First-principles data

La<sub>5</sub>RuGa<sub>2</sub> (space group Pbam) was studied in r2SCAN, where its elastic stiffness C11 equals 55.0 GPa, its elastic stiffness C12 equals 35.1 GPa, its elastic stiffness C13 equals 37.4 GPa, its elastic stiffness C22 equals 66.9 GPa, its elastic stiffness C23 equals 41.1 GPa and its elastic stiffness C33 equals 80.1 GPa.

Ta<sub>2</sub>PtSe<sub>7</sub> (space group C2/m) was studied in r²SCAN+rVV10, where its elastic stiffness C44 equals 46.5 GPa, its elastic stiffness C55 equals 22.3 GPa, its elastic stiffness C66 equals 11.6 GPa, its elastic stiffness C15 equals -0.5 GPa, its elastic stiffness C25 equals -2.9 GPa and its elastic stiffness C35 equals -20.4 GPa.

SrSe<sub>2</sub>F<sub>10</sub> (space group C2/c) was studied in r²SCAN+rVV10, where its elastic stiffness C11 equals 39.0 GPa, its elastic stiffness C12 equals 22.8 GPa, its elastic stiffness C13 equals 17.6 GPa, its elastic stiffness C22 equals 84.5 GPa, its elastic stiffness C23 equals 28.8 GPa and its elastic stiffness C33 equals 46.6 GPa.

Within r2SCAN, LaY<sub>5</sub>N<sub>6</sub> (space group C2/m) is found to have an elastic stiffness C11 of 314 GPa, an elastic stiffness C12 of 86.5 GPa, an elastic stiffness C13 of 83.0 GPa, an elastic stiffness C22 of 312 GPa, an elastic stiffness C23 of 82.9 GPa and an elastic stiffness C33 of 316 GPa.

Within r²SCAN+rVV10, Pb<sub>3</sub>Sb<sub>2</sub>Te<sub>2</sub>S<sub>4</sub> (space group R-3m) is found to have an elastic stiffness C11 of 88.6 GPa, an elastic stiffness C12 of 23.5 GPa, an elastic stiffness C13 of 25.4 GPa, an elastic stiffness C33 of 50.0 GPa, an elastic stiffness C44 of 26.7 GPa and an elastic stiffness C14 of -12.4 GPa.

CoNi<sub>2</sub>Pd (space group P4/mmm) was studied in r2SCAN, where its elastic stiffness C11 equals 351 GPa, its elastic stiffness C12 equals 106 GPa, its elastic stiffness C13 equals 173 GPa, its elastic stiffness C33 equals 273 GPa, its elastic stiffness C44 equals 119 GPa and its elastic stiffness C66 equals 55.1 GPa.

Within r²SCAN+rVV10, Sr<sub>2</sub>Ga (space group C2/m) is found to have an elastic stiffness C46 of -3.0 GPa.

SrTi<sub>4</sub>O<sub>8</sub> (space group P-1) was studied in r²SCAN+U, where its elastic stiffness C44 equals 19.7 GPa, its elastic stiffness C55 equals 21.5 GPa, its elastic stiffness C66 equals 86.3 GPa, its elastic stiffness C14 equals -9.6 GPa, its elastic stiffness C15 equals -1.2 GPa and its elastic stiffness C16 equals 10.7 GPa.

Within r2SCAN, HfZr<sub>2</sub>Pd<sub>4</sub>P<sub>4</sub> (space group Pm) is found to have an elastic stiffness C46 of -0.9 GPa.

Within r²SCAN+rVV10, EuBi<sub>2</sub> (space group I4<sub>1</sub>/amd) is found to have an elastic stiffness C11 of 76.9 GPa, an elastic stiffness C12 of 39.8 GPa, an elastic stiffness C13 of 28.4 GPa, an elastic stiffness C33 of 58.6 GPa, an elastic stiffness C44 of 23.7 GPa and an elastic stiffness C66 of 38.9 GPa.

Within r²SCAN+rVV10, C24H16HgMn2N4S6Sb2 (space group P-1) is found to have an elastic stiffness C11 of 22.4 GPa, an elastic stiffness C12 of 13.8 GPa, an elastic stiffness C13 of 9.9 GPa, an elastic stiffness C22 of 22.9 GPa, an elastic stiffness C23 of 8.8 GPa and an elastic stiffness C33 of 47.4 GPa.

Within r²SCAN+rVV10, CoSc<sub>7</sub>I<sub>12</sub> (space group R-3) is found to have an elastic stiffness C11 of 46.2 GPa, an elastic stiffness C12 of 11.8 GPa, an elastic stiffness C13 of 9.4 GPa, an elastic stiffness C33 of 54.4 GPa, an elastic stiffness C44 of 13.4 GPa and an elastic stiffness C14 of -1.3 GPa.

Within r2SCAN, CrUSe<sub>3</sub> (space group Pnma) is found to have an elastic stiffness C11 of 133 GPa, an elastic stiffness C12 of 61.8 GPa, an elastic stiffness C13 of 54.0 GPa, an elastic stiffness C22 of 114 GPa, an elastic stiffness C23 of 45.3 GPa and an elastic stiffness C33 of 89.6 GPa.

NbPd<sub>5</sub> (space group Cmmm) was studied in r2SCAN, where its elastic stiffness C44 equals 87.2 GPa, its elastic stiffness C55 equals 106 GPa and its elastic stiffness C66 equals 96.3 GPa.

Within r2SCAN, Eu<sub>2</sub>Pt<sub>2</sub>In (space group C2/c) is found to have an elastic stiffness C11 of 115 GPa, an elastic stiffness C12 of 52.7 GPa, an elastic stiffness C13 of 63.9 GPa, an elastic stiffness C22 of 111 GPa, an elastic stiffness C23 of 57.4 GPa and an elastic stiffness C33 of 121 GPa.

Within r2SCAN, CaMg<sub>4</sub>Au<sub>2</sub> (space group P4<sub>2</sub>/mnm) is found to have an elastic stiffness C11 of 71.3 GPa, an elastic stiffness C12 of 38.1 GPa, an elastic stiffness C13 of 53.3 GPa, an elastic stiffness C33 of 76.4 GPa, an elastic stiffness C44 of 36.4 GPa and an elastic stiffness C66 of 25.8 GPa.